First-principles data

According to r²SCAN, SrLaAuIn (space group F-43m) has an elastic constant C11 of 59.1 GPa, an elastic constant C12 of 42.7 GPa and an elastic constant C44 of 23.5 GPa. According to r2SCAN+U ΔSCF, scaled to measurement, Li8Sr3Ca3CuP3N12 (space group P21) has a predicted lowest Ce³⁺ 4f → 5d excitation energy of 1.58 eV. At the r2SCAN+rVV10 with HSE06 band edges level, a missing copper atom (v_Cu) in Cu2InAlTe4 (space group I-42m) (in the growth regime where the defect forms most readily) shows a formation energy (EF = Eg/2) of -0.10 eV. At the r²SCAN level, MgCuSi2P4 (space group I-4) shows a closest Si–P contact distance of 2.25 Å, a closest Cu–P contact distance of 2.31 Å and a closest Mg–P contact distance of 2.50 Å. At the r²SCAN level, CaVGe3 (space group P63/mmc) shows a closest V–Ge contact distance of 2.52 Å and a closest Ca–Ge contact distance of 3.09 Å. According to r²SCAN, Zn4SSe2Te (space group I-42m) (-1% [001] uniaxial strain) has a static εr of 9.7. According to HSE, K2SrGeCl6 (space group R3) has a theoretical smallest valence-to-conduction band separation at the same k-point of 4.94 eV and a theoretical energy gap including spin-orbit interaction of 4.88 eV. At the r²SCAN level, MgScPtZn (space group F-43m) shows an average volume per atom of 16.9 Å³/atom.